Simulation summary

1. Bi6O5F8 in P1, triclinic: r²SCAN shifted to the HSE06 gap refractive index at 589 nm (nearly perpendicular to the ac plane) 2.07, refractive index at 589 nm (at 22° from a) 2.14, refractive index at 589 nm (at 23° from c) 2.15
2. Li2ZnSnSe4 in Pc: PBE+D3 energy of formation -0.80 eV per atom
3. cubic perovskite barium ruthenium trioxide: DFT-r2SCAN mean spins with what they induce (Ru) 2.18 μB
4. CuNiRhF6 in P4_2nm, tetragonal: r²SCAN+U nearest neighbours (Ni–F) 1.99 Å, nearest neighbours (Rh–F) 2.02 Å, nearest neighbours (Cu–F) 2.04 Å
5. CaNi2Ge2 in I4/mmm, tetragonal: DFT-r2SCAN root mean square Fermi speed 0.55 ×10⁶ m/s, coupling weighted logarithmic mean phonon energy 13 meV, coupling weighted root mean square phonon energy 17 meV, lambda times mean square phonon energy 130 meV², phonon energy below which half of lambda lies 13 meV, highest phonon energy 32 meV
6. CoPt2Te4 in P-3m1, trigonal: r²SCAN+rVV10 density 9.94 g/cm³, energy above competing phases 31 meV/atom, cohesive energy 4.23 eV/atom, states at Fermi level 0.50 per eV per atom
7. K3Ta2AsS11 in Cc, monoclinic: AM05 lattice constant a 14.416 Å, lattice constant b 12.906 Å, lattice constant c 9.566 Å, cell angle β 98.43 degrees
8. LaAu (210) in Pnma, orthorhombic, Au-terminated, with La beneath: DFT-r2SCAN tensile surface stress averaged over directions 0.9 N/m
9. BaPt2AlSn in P2_1/m, monoclinic: DFT-r2SCAN width of hyperbolic range 0.00 eV, mean interband ε2 from 800 to 2500 nm 37
10. Li3Fe2SbO6 in Cm, monoclinic: r²SCAN+U calculated band gap 2.14 eV
11. SnPbSb2O4ICl in Cm, monoclinic, m/n superlattice, m = 2, n = 2: MACE-MPA-0 (machine-learned potential) bulk modulus 34 GPa
12. CuAu-ordered CuInS2 in P-4m2, (001) surface, ending in half a plane of Cu over S, from the bulk band edges: DFT-HSE06 surface electron affinity 4.39 eV [measured: CuInS2 (chalcopyrite, I-42d): surface electron affinity 4.04 eV]
13. GdCrCl6 in C2: r²SCAN+U+rVV10 mean electron mass 4.40 electron masses
14. BaRh2Ge2 in I4/mmm, tetragonal: PET-OMAD-S (machine-learned potential) volume 20.5 Å³ per atom
15. LaAu2GaO4 in C2/m, monoclinic: SevenNet-l3i5 (machine-learned potential) lowest optical phonon at the zone centre (negative if imaginary) -26.02 cm⁻¹
16. TiIr2 in C2/m, (100) surface: DFT-r2SCAN work function 4.18 eV
17. SrCo3(P2O7)2 in P2_1/c, monoclinic, temp. 600 K: r²SCAN+U frequency below which heat is carried (50%) 60 cm-1, frequency below which heat is carried (90%) 205 cm-1
18. CsCeF5 (001) in P2_1/c, monoclinic, CsF-terminated, with Cs beneath, from the bulk band edges: DFT-r2SCAN surface electron affinity 5.70 eV
19. MgInAlF6 (11-20) in P312, trigonal, F-terminated, with F and F beneath, from the bulk band edges: DFT-HSE06 surface ionization energy 7.02 eV
20. BaAg2O2 in I4_1/amd, tetragonal, C_O defect: r²SCAN with HSE06 band edges transition level above valence band (0/-1) 2.27 eV, transition level below conduction band (0/-1) 0.79 eV, transition level above valence band (-1/-2) 2.70 eV, transition level below conduction band (-1/-2) 0.36 eV
21. ordered Ba2AsI0.5Br0.5 in P2/m, monoclinic: r²SCAN+rVV10 mean Bader charge (Ba) 1.36 e, mean Bader charge (As) -1.87 e, mean Bader charge (I) -0.82 e, mean Bader charge (Br) -0.86 e
22. MgAl2Se4 on ZrSSe: r²SCAN+rVV10 with HSE06 band edges (remark: unreliable, as it has next to no gap; this method failed a lab check: barrier for holes) hole barrier from the lower sheet into the upper -0.884 eV
23. Pb3O2I2 in Pnma, orthorhombic: DFT-HSE06 calculated least direct gap 3.06 eV, calculated band gap with spin-orbit coupling 2.51 eV, calculated least direct gap with spin-orbit coupling 2.74 eV
24. Ca3C3Se in P1, triclinic: DFT-HSE06 calculated least direct gap 2.00 eV, calculated band gap with spin-orbit coupling 1.40 eV